Calculated properties

According to r2SCAN, GeNi2Zr [No. 63] has a real part of the dielectric function at 633 nm of -1.3 and an imaginary permittivity ε″ at 633 nm of 24. According to r2SCAN, Sr2Pd12Si7 [P-6] has a real part of the dielectric function at 633 nm of -6.4 and an imaginary permittivity ε″ at 633 nm of 17. At the r2SCAN level, Mg8In5Ga [I-4] shows a real part of the dielectric function at 633 nm of -32 and an imaginary permittivity ε″ at 633 nm of 21. According to r2SCAN, Cu2MgPd2 [No. 12] has a real part of the dielectric function at 633 nm of -7.1 and an imaginary permittivity ε″ at 633 nm of 14. According to r2SCAN, GeHfZr [No. 139] has a real part of the dielectric function at 633 nm of 0.92 and an imaginary permittivity ε″ at 633 nm of 20. At the r2SCAN level, Ir5PdZr6 [No. 10] shows a real part of the dielectric function at 633 nm of -5.5 and an imaginary permittivity ε″ at 633 nm of 14. According to r2SCAN, CuGa4Pt3Sr2 [No. 115] has a real part of the dielectric function at 633 nm of -10 and an imaginary permittivity ε″ at 633 nm of 14. According to r2SCAN, InRh2SnSr [No. 129] has a real part of the dielectric function at 633 nm of -7.6 and an imaginary permittivity ε″ at 633 nm of 14. At the r2SCAN level, LaMgPd2Ga2 [P-3m1] shows a real part of the dielectric function at 633 nm of -9.5 and an imaginary permittivity ε″ at 633 nm of 15. According to r2SCAN, AuLaYZn [No. 99] has a real part of the dielectric function at 633 nm of -4.6 and an imaginary permittivity ε″ at 633 nm of 15. At the r2SCAN level, Pd2PtAl2 [Cmc21] shows a real part of the dielectric function at 633 nm of -5.2 and an imaginary permittivity ε″ at 633 nm of 17. According to r2SCAN, Y2Rh5GaB2 [P4/mbm] has a real part of the dielectric function at 633 nm of 5.0 and an imaginary permittivity ε″ at 633 nm of 19. At the r2SCAN level, Au6GaZn [No. 2] shows a real part of the dielectric function at 633 nm of -23 and an imaginary permittivity ε″ at 633 nm of 17. At the r2SCAN level, CrTi [No. 194] shows a real part of the dielectric function at 633 nm of 4.6 and an imaginary permittivity ε″ at 633 nm of 28. At the r2SCAN level, Ni6RhW [No. 139] shows a real part of the dielectric function at 633 nm of -8.2 and an imaginary permittivity ε″ at 633 nm of 35. According to r2SCAN, AsCuNSr2 [No. 11] has a real part of the dielectric function at 633 nm of 5.5 and an imaginary permittivity ε″ at 633 nm of 5.6.